DFT results

| formula | symmetry | theory | remark | result |
|---|---|---|---|---|
| BeSe (beryllium selenide) | P42/mnm | HSE06 | - | unit-cell volume (Z = 4) 142.7 Å³ |
| KI (potassium iodide) | Fm-3m | r2SCAN+rVV10 | - | unit cell volume 343.8 Å³; number of formula units Z 4 |
| HfLi2O6W | R3 | r²SCAN | - | cell volume V (hexagonal axes, Z = 3) 318.6 Å³ |
| Si2TiV | Pmm2 | LDA | - | unit-cell volume 53.60 Å³; number of formula units Z 1 |
| CsCl-type MgPd | Pm-3m | CHGNet 0.3.0 (machine-learned potential) | - | cell volume (2 atoms) 32.35 Å³ |
| Co4IrRh5 | Cmmm | PET-OMat-S (machine-learned potential) | not the ground state | cell volume V 256.5 Å³; number of atoms in the cell 20 |
| Ba2AgScO4 | P4/mmm | r²SCAN | - | conventional cell volume 142.9 Å³; number of formula units Z 1 |
| Al4Co2IrPt | R-3m | HSE06 | - | unit-cell volume (hexagonal axes) 315.3 Å³; number of atoms in the cell 24 |
| Ag2SrTe2 | I4/mmm | PET-MAD-S 1.6+D3(BJ) (machine-learned potential) | - | conventional cell volume (10 atoms) 272.1 Å³ |
| MoReTe4 | P-3m1 | rev-vdW-DF2 | - | unit cell volume (Z = 2) 305.9 Å³; volume per atom 25.49 Å³ |
| FeHMn3O8 | Pm | r²SCAN | - | conventional cell volume 114.9 Å³; number of formula units Z 1 |
| As3HoTh2 | I4/mmm | r²SCAN | - | unit cell volume (Z = 2) 315.4 Å³; volume per atom 26.28 Å³ |
| MoRhRuSi | I4/mmm | HSE06 | - | unit cell volume (Z = 4) 211.7 Å³ |
| ordered Sn0.75Si0.25 | P-4m2 | GGA-PBEsol | - | unit cell volume 124.7 Å³; number of atoms in the cell 4 |
| L21 InPd2Ti | - | LAK | - | conventional cell volume 277.1 Å³; number of atoms in the cell 16 |
| K2S4Zn3 | Ibam | r2SCAN+rVV10 | - | cell volume 799.9 Å³; number of atoms in the cell 36 |
| antifluorite Rb2Te | Fm-3m | GGA-PBE | - | cell volume V 636.6 Å³; number of formula units Z 4 |
| CsGeIO6 | P312 | r²SCAN | - | cell volume V 151.5 Å³; number of atoms in the cell 9 |
| CGe5Si6 | Cm | GGA-PBEsol | - | unit-cell volume 458.0 Å³; number of atoms in the cell 24 |
| AlFeO3 | R-3 | r²SCAN | - | unit cell volume (hexagonal axes) 280.8 Å³; number of formula units Z 6; volume per atom 9.360 Å³ |
| LaCrO3 | Pnma | GGA-PBEsol | not the ground state | unit cell volume (20 atoms) 231.3 Å³ |
| HfRh4In3 | P4/mmm | r2SCAN+rVV10 | - | unit cell volume (Z = 1) 131.0 Å³ |
| HfMo2Si2Zr | I4mm | PET-MAD-S 1.6 (machine-learned potential) | - | cell volume 202.6 Å³; number of formula units Z 2 |
| Ti4W5 | I4/mmm | rev-vdW-DF2 | - | conventional cell volume 289.2 Å³; number of formula units Z 2 |
| Ca2Nb2O12SrZr2 | R-3m | SevenNet-0+D3(BJ) (machine-learned potential) | - | cell volume V (hexagonal axes, Z = 3) 807.5 Å³ |
| Cs2ZnGe3Te8 | P212121 | optB88-vdW | - | unit cell volume 2055 Å³; number of atoms in the cell 56 |
| Ba6CaSr5 | C2/m | r²SCAN | - | conventional cell volume 1431 Å³; number of formula units Z 2 |
| BaHfP2 | R-3m | HSE06 | - | cell volume (hexagonal axes) 293.8 Å³; number of formula units Z 3; volume per atom 24.48 Å³ |
| CoTiW2 | Imm2 | HSEsol | - | cell volume V (Z = 2) 115.7 Å³; volume per atom 14.47 Å³ |
| RbCu3TeSe | P3m1 | rev-vdW-DF2 | - | unit-cell volume 173.5 Å³; number of atoms in the cell 6 |
| F6MnNaV | P312 | MACE-MPA-0 (machine-learned potential) | - | conventional cell volume (9 atoms) 132.6 Å³; volume per atom 14.73 Å³ |
| C12H20MgN2 | P-1 | r2SCAN+rVV10 | - | volume of the conventional unit cell 611.8 Å³; number of formula units Z 2; volume per atom 8.740 Å³ |